Ba2BiSbO6 [R-3], La_Ba; r²SCAN with HSE06 band edges; charge-state transition level (+/-) referenced to the VBM: 2.66 eV
ordered Mg0.5Zn0.5Se [Pmc21], H_i; DD-RSH-CAM; charge-state transition level (+/-) referenced to the VBM: 2.36 eV; charge-state transition level (+/-) under the CBM: 1.44 eV
amorphous zirconium-silicon-oxygen (16.7 at.% Zr, 16.7 at.% Si and 66.7 at.% O), O_i, mean value for the sites sampled; r2SCAN (remark: the same calculation in HSE06 failed its lab check; a learned potential made the glass); charge-state transition level (+/0) referenced to the VBM: 0.50 eV; charge-state transition level (0/-) referenced to the VBM: 1.68 eV; charge-state transition level (-/2-) referenced to the VBM: 0.81 eV; charge-state transition level (0/2-) referenced to the VBM: 1.24 eV
CdO (cadmium oxide) [Fm-3m], Ni_Cd; r²SCAN with HSE06 band edges; charge-state transition level (2+/+) referenced to the VBM: 0.87 eV; charge-state transition level (2+/+) under the CBM: 0.03 eV; charge-state transition level (+/0) referenced to the VBM: 0.89 eV; charge-state transition level (+/0) under the CBM: 0.01 eV
BaHf(BO3)2 [R-3c], F on O's site; HSE06 (remark: further charges may be stable); charge-state transition level (+/-) referenced to the VBM: 4.89 eV; charge-state transition level (+/-) under the CBM: 1.70 eV
HfO2 (hafnium oxide) [Pca21], Zr_Hf-Ti_Hf pair; HSE06; charge-state transition level (2+/+) referenced to the VBM: 0.39 eV; charge-state transition level (2+/+) under the CBM: 5.69 eV; charge-state transition level (+/0) referenced to the VBM: 0.52 eV; charge-state transition level (+/0) under the CBM: 5.56 eV; charge-state transition level (0/-) referenced to the VBM: 3.72 eV; charge-state transition level (0/-) under the CBM: 2.37 eV
cubic sodium sulfide, Na_i; r²SCAN with HSE06 band edges; charge-state transition level (+/0) referenced to the VBM: 3.42 eV; charge-state transition level (+/0) under the CBM: 0.11 eV
amorphous zirconium-aluminum-oxygen (18.2 at.% Zr, 18.2 at.% Al and 63.6 at.% O), N_O, mean value for the sites sampled; HSE06 (remark: this method failed its lab check; a learned potential made the glass); charge-state transition level (+/0) referenced to the VBM: 2.43 eV; charge-state transition level (+/0) under the CBM: 2.84 eV; charge-state transition level (0/-) referenced to the VBM: 1.89 eV; charge-state transition level (0/-) under the CBM: 3.38 eV; charge-state transition level (+/-) referenced to the VBM: 2.16 eV; charge-state transition level (+/-) under the CBM: 3.11 eV
Cs3Al2Sb3 [P21/m], interstitial Sb; r²SCAN+rVV10 with HSE06 band edges; charge-state transition level (+/0) referenced to the VBM: 0.64 eV; charge-state transition level (+/0) under the CBM: 0.62 eV; charge-state transition level (0/-) referenced to the VBM: 0.82 eV; charge-state transition level (0/-) under the CBM: 0.44 eV
Te2O3F2 [P-1], V_F, atomic position 2i: 0.39, 0.8, 0.52; HSE06 (remark: further charges may be stable); charge-state transition level (+/-) referenced to the VBM: 2.99 eV; charge-state transition level (+/-) under the CBM: 1.67 eV
WS2 (tungsten disulfide) [P-6m2], Cl_S, Wyckoff site 2h, x = 1/3, y = 2/3, z = 0.08; r²SCAN+rVV10 with HSE06 band edges; charge-state transition level (+/0) referenced to the VBM: 1.16 eV; charge-state transition level (+/0) under the CBM: 0.52 eV; charge-state transition level (0/-) referenced to the VBM: 1.58 eV; charge-state transition level (0/-) under the CBM: 0.11 eV
La2S3 (lanthanum sulfide) [Pnma], Mg_La, 4c position, (x, y, z) = (0.26, 0.25, 0.96); DD-RSH-CAM; charge-state transition level (+/-) referenced to the VBM: 1.05 eV; charge-state transition level (+/-) under the CBM: 0.87 eV
tetragonal SiS2 [I-42d], interstitial H; HSE06; charge-state transition level (+/-) referenced to the VBM: 2.61 eV; charge-state transition level (+/-) under the CBM: 1.59 eV
corundum (alumina), Ge_Al-C_Al pair; r2SCAN (remark: C_Al–Ge_Al(-4) can rearrange into a lower defect; C_Al–Ge_Al(-4) has rearranged away from the named sites; the host may rearrange around C_Al–Ge_Al(-4); C_Al–Ge_Al(-4) may not be converged; C_Al–Ge_Al(-6) has rearranged away from the named sites; some electrons of C_Al–Ge_Al(-6) may be the host's own; C_Al–Ge_Al(-6) may not be converged); charge-state transition level (4-/6-) referenced to the VBM: 6.76 eV
AuAlSe2 [Ibam], V_Au; HSE06; charge-state transition level (0/-) referenced to the VBM: 0.07 eV; charge-state transition level (0/-) under the CBM: 1.97 eV
Na2Se3 [Pnma], I on Se's site, site 4c at 0.02 0.25 0.65; r²SCAN with HSE06 band edges (remark: further charges may be stable); charge-state transition level (+/-) referenced to the VBM: 0.49 eV; charge-state transition level (+/-) under the CBM: 0.90 eV
β-tin selenide, Sb_Sn; HSE06 (remark: By its imaginary polar vibration the perfect crystal would distort at 0 K, and these numbers are for the undistorted form); charge-state transition level (+/0) referenced to the VBM: 0.48 eV; charge-state transition level (+/0) under the CBM: 0.00 eV
RhF3 (rhodium trifluoride) [R-3c], O_F; HSE06; charge-state transition level (0/-) referenced to the VBM: 2.63 eV; charge-state transition level (0/-) under the CBM: 0.52 eV
α-quartz germanium dioxide [P3121], V_Ge-P_Ge pair; PBE0 (remark: the host may rearrange around P_Ge–v_Ge(+1); the host may rearrange around P_Ge–v_Ge(0); P_Ge–v_Ge can rearrange into a lower defect); charge-state transition level (+/0) referenced to the VBM: 3.34 eV
zinc aluminate spinel [Fd-3m], V_O; r²SCAN with HSE06 band edges (remark: further charges may be stable); charge-state transition level (2+/+) referenced to the VBM: 2.90 eV; charge-state transition level (2+/+) under the CBM: 3.09 eV; charge-state transition level (+/0) referenced to the VBM: 3.16 eV; charge-state transition level (+/0) under the CBM: 2.82 eV
β-silicon nitride, Ag_Si; HSE06; charge-state transition level (2-/3-) referenced to the VBM: 3.26 eV; charge-state transition level (2-/3-) under the CBM: 2.51 eV
alpha-V2O5 [Pmmn], O vacancy, site 4e at 0.25 0.1 0.49; HSE06 (remark: further charges may be stable); charge-state transition level (2+/+) referenced to the VBM: 1.88 eV; charge-state transition level (2+/+) under the CBM: 1.38 eV
ordered Mg0.25Zn0.75S [P-43m], H_i; DD-RSH-CAM; charge-state transition level (+/-) referenced to the VBM: 2.80 eV; charge-state transition level (+/-) under the CBM: 1.57 eV
TaOI2 [C2/m], Cl_O; HSE06; charge-state transition level (+/0) referenced to the VBM: 1.42 eV; charge-state transition level (+/0) under the CBM: 0.26 eV